## Y3MgNi2 [P4/mmm]
DFT-r2SCAN results
states at the Fermi level per eV per atom of its element (Y 4d): 0.73
states at the Fermi level per eV per atom of its element (Ni 3d): 0.57

## monoclinic C14H19ClO [P2_1/m]
r2SCAN+rVV10 results
electrons per atom (filled shells, C 2p): 2.9
band centre from the valence band top (filled shells, C 2p): -4.13 eV
electrons per atom (filled shells, H 1s): 0.7
band centre from the valence band top (filled shells, H 1s): -4.87 eV
electrons per atom (filled shells, O 2p): 4.6
band centre from the valence band top (filled shells, O 2p): -2.80 eV

## cubic K3SbO3 [P2_13]
DFT-r2SCAN results
largest shear thickness coupling k2: 0.7 %
largest clamped film e31f: 0.07 C/m²
largest harvesting figure: 0.09 GPa

## rhombohedral YCl2 (yttrium dichloride) [R3m]
r2SCAN+rVV10 results
bulk over shear modulus: 1.71
longitudinal sound speed: 3.75 km/s
transverse sound speed: 2.15 km/s
mean sound speed: 2.39 km/s
Debye temperature: 242 K
minimum lattice thermal conductivity: 0.52 W/(m K)

## rhombohedral YIn3GaN5 [R3m], fixed ScIn3GaN5 cell
AM05 results
calculated smallest direct gap: 0.515 eV

## rhombohedral Ti3VC3N [R3m]
rev-vdW-DF2 results
calculated band gap: 0.00 eV

## amorphous Si0.6Hf0.4O2 on GaN
DFT-r2SCAN results
remark: a learned potential made the glass
insulator density: 4.301 g/cm³
insulator's optical permittivity: 2.578

## cubic Gd2Sn2O7 (gadolinium stannate) [Fd-3m]
DFT-r2SCAN results
mean phonon frequency (Gd): 123 cm-1
mean phonon frequency (Sn): 220 cm-1
mean phonon frequency (O): 432 cm-1